compound, space group, functional, intensity reflection coefficient at 450 nm [%], intensity reflection coefficient at 550 nm [%], intensity reflection coefficient at 633 nm [%], intensity reflection coefficient at 650 nm [%]
PtSb₂, Pnnm, DFT (r2SCAN), 60, 56, 54, 53
NbRh₄Ga₃, Pmma, DFT (r2SCAN), 47, 47, 49, 49
CuIn₃Sn, C2/m, DFT (r2SCAN), 81, 82, 83, 83
La₃RhIr₂Sn₃, P6̄2m, DFT (r2SCAN), 49, 49, 51, 52
telluronevskite (Bi₃TeSe₂), -, r2SCAN+rVV10, 63, 58, 52, 52
La₃Ga, Pm3̄m, DFT (r2SCAN), 68, 71, 69, 68
AgRh₂Se₄, Fd3̄m, DFT (r2SCAN), 47, 43, 40, 40
Ti₅Si₃N, P6₃/mcm, DFT (r2SCAN), 50, 50, 52, 52
Sr₂CaZn₉, R3̄m, DFT (r2SCAN), 60, 73, 79, 79
VMo₁₁, Immm, DFT (r2SCAN), 59, 59, 61, 61
Sc4Ir3Zn, I4/mmm, DFT (r2SCAN), 34, 41, 57, 59
Co2NiCu, R-3m, DFT (r2SCAN), 60, 63, 66, 66